{"formula": "WMnC2", "sg": "Amm2, #38", "xc": "PBEsol", "volume of the unit cell (Z = 2) [Å³]": 71.84}
{"formula": "B6N5P", "sg": "Cm, #8", "xc": "PBE", "volume of the unit cell [Å³]": 165.2, "number of atoms in the cell": 24}
{"formula": "FeMn5N2", "sg": "Cmmm, #65", "xc": "r²SCAN", "volume of the unit cell [Å³]": 187.0, "number of formula units Z": 2}
{"formula": "RuGaGe", "sg": "F-43m", "xc": "r²SCAN", "volume of the unit cell (12 atoms) [Å³]": 200.1, "volume per atom [Å³]": 16.68}
{"formula": "AlInN2", "sg": "P-4m2, #115", "xc": "PBEsol", "volume of the unit cell [Å³]": 51.08, "number of atoms in the cell": 4}
{"formula": "MoP2", "sg": "Cmc21, #36", "xc": "HSE06", "volume of the unit cell [Å³]": 172.7, "number of formula units Z": 4, "volume per atom [Å³]": 14.39}
{"formula": "ZnAg2SiS2Te2", "sg": "C2, #5", "xc": "B3LYP", "volume of the unit cell (16 atoms) [Å³]": 427.0}
{"formula": "NiCo4", "sg": "Immm, #71", "xc": "PET-OMat-S (machine-learned potential)", "volume of the unit cell (Z = 2) [Å³]": 108.4}
{"formula": "CdZnO2", "sg": "Cm", "xc": "PBE", "volume of the unit cell [Å³]": 350.0, "number of atoms in the cell": 24}
{"formula": "Co3Fe6SiGe2", "sg": "C2/m, #12", "xc": "PBEsol", "remark": "doubtful: it relaxed to a cell whose proportions differ from the given one's by over 8%", "volume of the unit cell [Å³]": 266.7, "number of atoms in the cell": 24}
{"formula": "Ir6CrV", "sg": "P4/mmm, #123", "xc": "LDA", "volume of the unit cell (8 atoms) [Å³]": 106.5, "volume per atom [Å³]": 13.32}
{"formula": "Nb2C", "sg": "P-3m1, #164", "xc": "BLYP", "volume of the unit cell (Z = 1) [Å³]": 44.09, "volume per atom [Å³]": 14.70}
{"formula": "Rb3FeO3", "sg": "C2/m", "xc": "r²SCAN", "volume of the unit cell [Å³]": 560.6, "number of formula units Z": 4}
{"formula": "Bi2CoY5", "sg": "Pnma, #62", "xc": "r2SCAN+rVV10", "volume of the unit cell (32 atoms) [Å³]": 873.9}
{"formula": "Ti3AgGa2", "sg": "P4/mmm", "xc": "HSE06", "volume of the unit cell (Z = 1) [Å³]": 95.72}
{"formula": "SbAsTe3", "sg": "P1, #1", "xc": "r²SCAN", "volume of the unit cell (20 atoms) [Å³]": 671.5, "volume per atom [Å³]": 33.58}
{"formula": "HgCd3S4", "sg": "R3m, #160", "xc": "SG4", "volume of the unit cell (hexagonal axes) [Å³]": 599.5, "number of formula units Z": 3}
{"formula": "NiRh2Al", "sg": "P4/mmm, #123", "xc": "PET-OMat-S (machine-learned potential)", "volume of the unit cell [Å³]": 52.13, "number of formula units Z": 1, "volume per atom [Å³]": 13.03}
{"formula": "ScLaSi", "sg": "I4/mmm, #139", "xc": "r²SCAN", "volume of the unit cell [Å³]": 308.4, "number of atoms in the cell": 12}
{"formula": "SrMg2P2", "sg": "P-3m1", "xc": "PET-MAD-S 1.6 (machine-learned potential)", "volume of the unit cell [Å³]": 116.1, "number of formula units Z": 1, "volume per atom [Å³]": 23.22}
{"formula": "AgInSeS", "sg": "I212121", "xc": "vdW-DF-cx", "volume of the unit cell (16 atoms) [Å³]": 420.5}
{"formula": "BiPdMg2", "sg": "Pmma, #51", "xc": "r²SCAN", "volume of the unit cell [Å³]": 177.9, "number of formula units Z": 2}
{"formula": "AgSrAs", "sg": "I41md, #109", "xc": "PET-MAD-S 1.6 (machine-learned potential)", "volume of the unit cell [Å³]": 305.7, "number of atoms in the cell": 12}
{"formula": "α-CF4", "sg": "C2/c", "xc": "optB86b-vdW", "volume of the unit cell [Å³]": 259.6, "number of atoms in the cell": 20, "volume per atom [Å³]": 12.98}